Ga2SbB3N6 (P3m1, no. 156); PET-MAD-S 1.6 (machine-learned potential); volume of the conventional unit cell (Z = 1): 111.8 Å³; volume per atom: 9.315 Å³
TiWMoCo5 (Amm2); DFT (PBEsol); unit cell volume: 190.6 Å³; number of atoms in the cell: 16
NiRu (P4/mmm, no. 123); DFT (PBE); volume of the conventional unit cell (Z = 1): 24.68 Å³
W3Tl2O12 (C2/c, no. 15); r²SCAN+U; cell volume (Z = 4): 920.0 Å³
InSc3Y2Sb6 (Cm, no. 8); DFT (PBE); unit cell volume: 668.6 Å³; number of atoms in the cell: 24
In2Pd4Ba (I4/mcm, no. 140); DFT (r2SCAN); unit-cell volume (28 atoms): 586.3 Å³
Sr2NaLaIr (P4/mmm); DFT (r2SCAN); conventional cell volume (5 atoms): 202.5 Å³
Hf2ZrPb3O9 (Pmm2, no. 25); r²SCAN+rVV10; unit-cell volume: 213.8 Å³; number of formula units Z: 1
CdSe (P3121); DFT (r2SCAN); unit cell volume (6 atoms): 154.1 Å³
TaMn2Li3O6 (Fddd, no. 70); r²SCAN+U; conventional cell volume: 949.4 Å³; number of atoms in the cell: 96
MnCl2 (C2/m); DFT-LDA; volume of the conventional unit cell (6 atoms): 123.6 Å³
Al2Pd4La (I4/mmm, no. 139); DFT (r2SCAN); unit cell volume: 242.8 Å³; number of atoms in the cell: 14; volume per atom: 17.34 Å³
Bi2BaO6 (P-31m, no. 162); DFT (r2SCAN); volume of the unit cell (9 atoms): 157.3 Å³
TaTi6SiC4 (P-6m2, no. 187); DFT-LDA; conventional cell volume: 142.9 Å³; number of atoms in the cell: 12
HfSiO4 (P4/nbm); DFT (PBEsol); unit cell volume (Z = 2): 114.7 Å³
SnSrP (P4/nmm, no. 129); PET-MAD-S 1.6 (machine-learned potential); unit cell volume (6 atoms): 171.6 Å³; volume per atom: 28.60 Å³